Simulation summary

orthorhombic Eu2CuAu3Ge4 [C222, No. 21]
functional: PBEsol
conventional cell volume: 386.5 Å³
number of formula units Z: 2
volume per atom: 19.32 Å³